First-principles data

Crystal  Space group  Case  Theory  HSE06 bromine donor ionization energy [eV]  HSE06 defect acceptor level above the VBM [eV]  HSE06 depth of the defect's deepest level from the nearer band edge [eV]
Al₃SbTe₆  No. 163  point defect Br_Te  the study of a defect in HSE06 (with r2SCAN+rVV10's lattice and size correction)  1.07  1.18  1.07